Calculated properties

Calculations on a film of C2/m barium bismuthate (001) on Fm$\bar{3}$m rubidium telluride (111) with r2SCAN+rVV10 with HSE06 band edges yield a ΔE$_{v}$ (BaBiO$_{3}$ relative to Rb$_{2}$Te) of 0.49 eV and a ΔE$_{c}$ (BaBiO$_{3}$ relative to Rb$_{2}$Te) of -1.44 eV.
Calculations on lead oxide (PbO) (Cmce) with r2SCAN+rVV10 yield a hole effective mass along the c axis of 1.2 m₀, a hole effective mass along the a axis of 2.2 m₀ and a m*$_{h}$,b of 2.4 m₀.
With DFT-r2SCAN, we obtain for the Cu-Au-Al-Sn compound Cu$_{2}$Au$_{4}$AlSn (R$\bar{3}$m) an incompressibility of 115 GPa.
With HSE06+SOC, we obtain for the AlAs$_{0.1875}$P$_{0.0625}$Sb$_{0.75}$/GaSb$_{0.5}$P$_{0.5}$ heterojunction, (001) orientation, at the in-plane lattice constant of InP a ΔE$_{c}$ (GaSb0.5P0.5 relative to AlAs0.1875P0.0625Sb0.75) of -0.101 eV, a ΔE$_{v}$ (AlAs0.1875P0.0625Sb0.75 relative to GaSb0.5P0.5) of -0.0918 eV, a computed band gap of AlAs$_{0.1875}$P$_{0.0625}$Sb$_{0.75}$ of 1.26 eV and a computed band gap of GaSb0.5P0.5 of 1.07 eV.
With DFT-r2SCAN, we obtain for the Co-Ni compound Co$_{4}$Ni$_{5}$ (I4/mmm) a V/N of 10.6 A^3/atom.
Calculations on rubidium lithium yttrium selenide (RbLiY$_{2}$Se$_{4}$) (Cmcm) with DFT-HSE06 yield a computed energy band gap of 2.36 eV.
With DFT-r2SCAN, we obtain for chromium manganese silicide (CrMnSi$_{4}$) (P6$_{2}$22) a G of 143 GPa and a Young's modulus E of 347 GPa.
Calculations on nickel cobalt germanide (NiCo$_{2}$Ge$_{2}$) (P4/mbm) (at 20 GPa) with PET-OMat-S (machine-learned potential) yield a V/N of 11.3 A^3/atom.